DFT results

r2SCAN+rVV10 predicts that CdSe (space group R3m) has a mean linear thermal expansion (1300 K) of 3.2 ppm/K.

r2SCAN meta-GGA predicts that Ca4Bi2O9 (space group P-3c1) has a mean linear thermal expansion (100 K) of 3.0 ppm/K, a mean linear thermal expansion (200 K) of 6.7 ppm/K, a mean linear thermal expansion (300 K) of 8.4 ppm/K, a mean linear thermal expansion (400 K) of 9.2 ppm/K, a mean linear thermal expansion (500 K) of 9.6 ppm/K and a mean linear thermal expansion (700 K) of 10.1 ppm/K.

r2SCAN meta-GGA predicts that CuAu-ordered Ga0.5Al0.5As (space group P-4m2) has a mean linear thermal expansion (1000 K) of 6.3 ppm/K and a mean linear thermal expansion (1300 K) of 6.3 ppm/K.

r2SCAN meta-GGA gives Ir3Si (space group I4/mcm) a mean linear thermal expansion (100 K) of 4.9 ppm/K, a mean linear thermal expansion (200 K) of 6.8 ppm/K, a mean linear thermal expansion (300 K) of 7.3 ppm/K, a mean linear thermal expansion (400 K) of 7.6 ppm/K, a mean linear thermal expansion (500 K) of 7.7 ppm/K and a mean linear thermal expansion (700 K) of 7.9 ppm/K.